First-principles data

[DFT-PBE] MoZrN2 (space group P6_3/mmc, hexagonal): conventional cell volume = 88.81 Å³, number of formula units Z = 2, volume per atom = 11.10 Å³
[r²SCAN+D3(BJ)-ATM] ZrTiN2O (space group Fmm2, orthorhombic): cell volume V (20 atoms) = 316.6 Å³
[DFT-PBEsol] HfMo7N12 (space group Cm, monoclinic): cell volume (40 atoms) = 444.0 Å³
[HSE06+D3] B3AsP2 (space group Cmc21): cell volume V = 284.6 Å³, number of atoms in the cell = 24, volume per atom = 11.86 Å³
[r²SCAN+D3(BJ)] vanadium disulfide (space group R-3m, rhombohedral): volume of the conventional unit cell (hexagonal axes) = 159.5 Å³, number of formula units Z = 3
[DFT-PBEsol] SrNbNO2 (space group P4mm, tetragonal): unit-cell volume (Z = 1) = 67.97 Å³
[MACE-MPA-0 (machine-learned potential)] CuAu-ordered InGaP2 (space group P-4m2): volume of the unit cell = 95.10 Å³, number of formula units Z = 1
[DFT-r2SCAN] CaZn2Cu4 (space group I4/mmm, tetragonal): cell volume V (14 atoms) = 204.2 Å³
[PET-OMAD-S (machine-learned potential)] Li2TlGaSe2Te2 (space group P1, triclinic): unit cell volume = 444.4 Å³, number of formula units Z = 2
[AM05] Ta2PdAu3 (space group P4mm, tetragonal): unit-cell volume (Z = 1) = 98.77 Å³, volume per atom = 16.46 Å³
[rev-vdW-DF2] ordered W0.25Mo0.75Te2 (space group Pmm2, orthorhombic): cell volume V (12 atoms) = 304.6 Å³
[vdW-DF3-opt1] Y3N2 (space group R-3m, rhombohedral): volume of the unit cell (hexagonal axes, Z = 3) = 271.0 Å³
[DFT-PBE] PtAg (space group P4/mmm): conventional cell volume = 33.19 Å³, number of atoms in the cell = 2
[DFT-r2SCAN] GaAl4P4Sb (space group C2, monoclinic): conventional cell volume (20 atoms) = 439.9 Å³
[DFT-r2SCAN] BiCuMgS3 (space group P21/m): unit-cell volume = 240.1 Å³, number of atoms in the cell = 12, volume per atom = 20.01 Å³
[DFT-PBE] Zr6TiGeO16 (space group C2, monoclinic): volume of the conventional unit cell (48 atoms) = 541.7 Å³, volume per atom = 11.29 Å³
[r²SCAN+rVV10] Sr3As4Te3 (space group P2/c): conventional cell volume = 2531 Å³, number of formula units Z = 8
[DFT-r2SCAN] Fe8Al2Ge (space group C2/m, monoclinic): volume of the conventional unit cell (Z = 2) = 270.4 Å³
[DFT-r2SCAN] Sr2RhAu (space group Amm2, orthorhombic): conventional cell volume (Z = 2) = 220.2 Å³
[r²SCAN+U] KCuNiF6 (space group P4/nmm, tetragonal): conventional cell volume = 234.2 Å³, number of atoms in the cell = 18, volume per atom = 13.01 Å³
[DFT-PBEsol] Ti2Co3Mg2 (space group R3m, rhombohedral): unit cell volume (hexagonal axes) = 300.7 Å³, number of atoms in the cell = 21, volume per atom = 14.32 Å³
[HSE12s+SOC] Zr3AuAl3Si2 (space group P-62m, hexagonal): unit cell volume (9 atoms) = 155.1 Å³, volume per atom = 17.23 Å³
[DFT-PBEsol] Ga5N2As3 (space group Imm2, orthorhombic): volume of the unit cell = 347.7 Å³, number of atoms in the cell = 20
[DFT-PBEsol] L21 ScPd2In: cell volume (Z = 4) = 272.5 Å³